Simulation summary

ScVO₄(101)/BaWO₄(001) by r²SCAN+rVV10 with HSE06 band edges -> valence offset (film less substrate) 0.798 eV, conduction offset (film less substrate) -1.28 eV
GaP(100)/Y₃TaO₇(010), fit 2 by r²SCAN+rVV10 with HSE06 band edges -> valence offset (film less substrate) 2.31 eV, conduction offset (film less substrate) -0.545 eV
InGaP₂(112) [zincblende (110)]/AlInP₂(112) [zincblende (110)], fit 2 by r²SCAN+rVV10 with dielectric-dependent hybrid r²SCAN band edges (remark: not checked against measurements) -> valence offset (film less substrate) 0.32 eV, conduction offset (film less substrate) -0.16 eV
R-3m Sr2NBr(10-14) on Pna21 CdP2(100) by r²SCAN+rVV10 with HSE06 band edges -> valence offset (film less substrate) -0.411 eV, conduction offset (film less substrate) 0.350 eV
cubic CdS(111)A/Ge₂Sb₂Te₅(0001) by r²SCAN+rVV10 with HSE06 band edges -> valence offset (film less substrate) -0.796 eV, conduction offset (film less substrate) 0.981 eV
cubic CdSe(100)/HgF₂(100) by r²SCAN+rVV10 with HSE06 band edges -> valence offset (film less substrate) 2.18 eV, conduction offset (film less substrate) 1.09 eV
PdSe(001)/Cu₂WS₄(001) by r²SCAN+rVV10 with HSE06 band edges -> valence offset (film less substrate) 1.02 eV, conduction offset (film less substrate) -0.37 eV
Zn₂SiO₄(213̄1)/Bi₂GeTe₄(0001) by r²SCAN+rVV10 with HSE06 band edges -> valence offset (film less substrate) -2.18 eV, conduction offset (film less substrate) 2.33 eV
ScPdSb(110)/GaAs(110) by r²SCAN+rVV10 with HSE06 band edges -> valence offset (film less substrate) 0.729 eV, conduction offset (film less substrate) -0.177 eV
Ia-3 Ho2O3(110) on F-43m InP(110) by r²SCAN+rVV10 with HSE06 band edges (remark: 4f levels left out) -> valence offset (film less substrate) -1.96 eV, conduction offset (film less substrate) 2.20 eV
PbTe(100)/La₂SiO₅(010) by r²SCAN+rVV10 with HSE06 band edges -> valence offset (film less substrate) 2.56 eV, conduction offset (film less substrate) -3.29 eV
F-43m CuI(110) on P-4m2 AlInAs2(112) [zincblende (110)], fit 2 by r²SCAN+rVV10 (remark: not checked against measurements) -> valence offset (film less substrate) 0.37 eV, conduction offset (film less substrate) 0.78 eV
AgInS₂(110)/AlGaAs₂(100) [zincblende (110)] by r²SCAN+rVV10 with HSE06 band edges (remark: not checked against measurements) -> valence offset (film less substrate) -0.82 eV, conduction offset (film less substrate) -1.12 eV
Al₄C₃(0001)/hexagonal GaN(0001)B, fit 3 by r²SCAN+rVV10 with HSE06 band edges -> valence offset (film less substrate) 1.34 eV, conduction offset (film less substrate) 0.285 eV
WS₂(0001)/TlBiS₂(0001) by r²SCAN+rVV10 with HSE06 band edges -> valence offset (film less substrate) -0.97 eV
AlNbO₄(001)/CuInO₂(112̄0) by r²SCAN+rVV10 with HSE06 band edges -> valence offset (film less substrate) -3.25 eV, conduction offset (film less substrate) 0.18 eV
t-ZrO₂(100)/AlGaN₂(100) [wurtzite (11-20)] by r²SCAN+rVV10 with HSE06 band edges -> valence offset (film less substrate) -1.93 eV, conduction offset (film less substrate) -0.63 eV
MgGeO₃(111̄)/TeO₂(110) by r²SCAN+rVV10 with HSE06 band edges -> valence offset (film less substrate) -0.63 eV, conduction offset (film less substrate) -0.16 eV
PbF₂(110)/AgInSe₂(110) by r²SCAN+rVV10 with HSE06 band edges -> valence offset (film less substrate) -2.08 eV, conduction offset (film less substrate) 2.47 eV
trigonal Si₃N₄(101̄0)/Zr₃GeO₈(101) by r²SCAN+rVV10 with HSE06 band edges -> valence offset (film less substrate) 1.29 eV, conduction offset (film less substrate) 1.72 eV
LuNbO₄(110)/AgCd₂GaS₄(100) by r²SCAN+rVV10 with HSE06 band edges -> valence offset (film less substrate) -1.74 eV, conduction offset (film less substrate) 1.24 eV
Pmmn CrSBr(001) on F-43m InP(110) by r²SCAN+rVV10 with HSE06 band edges -> valence offset (film less substrate) -1.06 eV, conduction offset (film less substrate) -0.708 eV
C2/c BiVO4(010) on Fm-3m SrO(100) by r²SCAN+rVV10 with HSE06 band edges -> valence offset (film less substrate) 0.0172 eV, conduction offset (film less substrate) -1.62 eV
I-42d MgGeP2(101) on I-42d CuGaSe2(101), fit 2 by HSE06 (remark: this method missed its lab check) -> valence offset (film less substrate) -0.37 eV